Simulation summary

- orthorhombic Mo14WV (Cmmm): DFT-r2SCAN per-atom electron population of the occupied V(3d) states 3.8, occupied V 3d band center relative to the Fermi level -1.95 eV, per-atom electron population of the occupied W(5d) states 4.8, occupied W 5d band center relative to the Fermi level -2.99 eV, per-atom electron population of the occupied Mo(4d) states 5.2, occupied Mo 4d band center relative to the Fermi level -2.90 eV
- Mg4Cd2Te3S3 (P1): DFT-PBEsol E_f -0.9 eV per atom
- tetragonal HgNaPS4 (I-4): r2SCAN+rVV10 formation energy relative to the convex hull 44 meV/atom, cohesion energy 3.06 eV per atom, theoretical density 3.47 g/cc, formation energy with SOC -0.532 eV per atom
- tetragonal ZnCdTe2 (I-42d), Al(Zn) defect: r2SCAN+rVV10 with HSE06 band edges trap level Et − Ev (1+/0) 1.86 eV, trap depth Ec − Et (1+/0) 0.01 eV
- ZnAl2GeN4 (Pmn21), temperature: 300, bands: hse06, carriers: electrons, doping: 19: AMSET without the carriers' screening of phonons (r2SCAN's bands fitted to HSE06's, with spin-orbit coupling) AMSET-predicted Seebeck coefficient α at 300 K for 10¹⁹ cm⁻³ electron doping -121 μV/K, AMSET-calculated power factor (PF) at 300 K, maximised over electron concentration 4.9 μW/(cm K²), AMSET power factor at 300 K and optimal electron doping along the most favourable axis 5.1 μW/(cm K²), AMSET n-type PF_best/PF_worst at 300 K and the optimal doping for the best axis 1.1, ZT at optimal n-type doping (T = 300 K, assumed κL) 0.14
- orthorhombic ZnZr3N(001) (Cmcm): r2SCAN+rVV10 surface energy 2.2 J/m^2
- tetragonal Al2InNi9 (P4/mmm): r2SCAN + spin-orbit coupling net spin magnetization 0.23 T
- trigonal AlLaTeO6 (P-31c): DFT-r2SCAN formation energy relative to the convex hull 0.0 meV/atom, cohesion energy 5.57 eV per atom, theoretical density 5.54 g/cc, formation energy with SOC -2.579 eV per atom
- hexagonal BeNi2Co3Ge3 (P63/mcm): DFT-r2SCAN bulk elastic modulus 181 GPa
- orthorhombic Ga2Pt2Pd7 (Imm2): DFT-r2SCAN lightness in the CIE L*a*b* color space 84, redness (a*) 1, CIELAB b* 5, CIELAB chroma C* 5
- trigonal MgAl2C2 (0001) on top of hexagonal MoSe2 (0001), fit 2: r2SCAN+rVV10 ideal work of separation 0.460 J/m^2, minimum distance across the interface d_min 2.92 Å, interface dipole -0.466 eV
- CuMnFe4O8 (F-43m): r2SCAN+U net spin moment 1.0 μB/atom